Computed values

crystal, space group, system, functional, remark, result, expt.
ZrNbF6, Fm-3m, -, DFT (PBEsol), "doubtful: the cells may be in different spin or electronic states, so their differences needn't come from the stated change", frequency of the lowest Γ-point optical mode (negative values denote imaginary frequencies) 81.69 cm⁻¹, -
Cs3WO3F3, R3, -, DFT (PBEsol), -, frequency of the lowest Γ-point optical mode (negative values denote imaginary frequencies) 42.45 cm⁻¹; mean clamped-ion dielectric constant 2.770; directionally averaged long-wavelength refractive index 1.664; double refraction (ne − no) -0.063, -
Sr2Ag3In, Cm, at 3 GPa, DFT (PBEsol), -, frequency of the lowest Γ-point optical mode (negative values denote imaginary frequencies) 64.70 cm⁻¹, -
ordered AlAs0.25Sb0.75, Pmm2, -, optB88-vdW, -, frequency of the lowest Γ-point optical mode (negative values denote imaginary frequencies) 60.80 cm⁻¹, -
beta-Ti3Au, Pm-3n, -, N12, -, frequency of the lowest Γ-point optical mode (negative values denote imaginary frequencies) 100.2 cm⁻¹, -
Mn4Co3Ni, P4/mmm, -, MACE-MPA-0 (machine-learned potential), -, frequency of the lowest Γ-point optical mode (negative values denote imaginary frequencies) 110.9 cm⁻¹, -
RbNiBiF6, P3, -, DFT (PBEsol), -, frequency of the lowest Γ-point optical mode (negative values denote imaginary frequencies) 74.69 cm⁻¹, -
zirconium trisulfide (ZrS3), P2_1/m, "+2.25% strain along [100], no Poisson relaxation", rev-vdW-DF2, -, frequency of the lowest Γ-point optical mode (negative values denote imaginary frequencies) 77.02 cm⁻¹, -
ordered Hg0.4Zn0.6Se0.8Te0.2, R3m, -, DFT (PBEsol), -, frequency of the lowest Γ-point optical mode (negative values denote imaginary frequencies) 14.37 cm⁻¹, -
GaSbSSe2, P3m1, -, DFT-LDA, -, frequency of the lowest Γ-point optical mode (negative values denote imaginary frequencies) 25.02 cm⁻¹, -
Sr2BiSbO6, R-3, -, HISS, -, frequency of the lowest Γ-point optical mode (negative values denote imaginary frequencies) 72.43 cm⁻¹, -
Nb5VCN5, P3m1, -, PET-OMat-S (machine-learned potential), -, frequency of the lowest Γ-point optical mode (negative values denote imaginary frequencies) 85.14 cm⁻¹, -
Sc2ZrPdPt2, C2/c, +2% equibiaxial strain in (001), DFT (r2SCAN), -, frequency of the lowest Γ-point optical mode (negative values denote imaginary frequencies) -54.34 cm⁻¹, -
Z-phase NbCrN, -, -1% uniaxial deformation along [001], DFT (PBEsol), -, frequency of the lowest Γ-point optical mode (negative values denote imaginary frequencies) 138.8 cm⁻¹, -
BaAs2N, C2/m, -, DFT (r2SCAN), -, frequency of the lowest Γ-point optical mode (negative values denote imaginary frequencies) 59.13 cm⁻¹, -
Mg2RhAu4, I4/mmm, -, hybrid DFT (HSE06), -, frequency of the lowest Γ-point optical mode (negative values denote imaginary frequencies) 46.15 cm⁻¹, -
alumina (Al2O3), Cmc2_1, +1% equibiaxial strain in (001), DFT (PBEsol), -, frequency of the lowest Γ-point optical mode (negative values denote imaginary frequencies) 157.0 cm⁻¹; average κL at 300 K 29.03 W/(m·K); average lattice thermal conductivity of the isotopically pure crystal at 300 K 29.07 W/(m·K), "unstrained Al2O3 (hexagonal, R-3c): thermal conductivity 30 W/(m K)"
Mg4Co, C2/c, -, EAM (force field), doubtful: it relaxed to a cell whose proportions differ from the given one's by over 8%, frequency of the lowest Γ-point optical mode (negative values denote imaginary frequencies) 31.91 cm⁻¹, -
Ta2NbN3, Ima2, -, PET-OMat-S (machine-learned potential), -, frequency of the lowest Γ-point optical mode (negative values denote imaginary frequencies) 156.0 cm⁻¹, -
Ga3AlN4, R3m, -1.6% uniaxial strain along [11-20], GFN1-xTB (tight binding), -, frequency of the lowest Γ-point optical mode (negative values denote imaginary frequencies) 74.36 cm⁻¹, -
AuAgCl6, P312, under +1.12% shear between [0001] and [1-100], DFT (r2SCAN), -, frequency of the lowest Γ-point optical mode (negative values denote imaginary frequencies) 46.93 cm⁻¹, -
ordered ZnGe0.5Si0.5N2, I-42m, -, DFT (PBEsol), -, frequency of the lowest Γ-point optical mode (negative values denote imaginary frequencies) 180.7 cm⁻¹; mean clamped-ion dielectric constant 5.657; directionally averaged long-wavelength refractive index 2.378, -
InAl2CNO, R-3m, -, DFT (r2SCAN), -, frequency of the lowest Γ-point optical mode (negative values denote imaginary frequencies) 70.26 cm⁻¹, -
AuGeAs2, C2/m, at 20 GPa, DFT (PBEsol), -, frequency of the lowest Γ-point optical mode (negative values denote imaginary frequencies) 55.09 cm⁻¹, -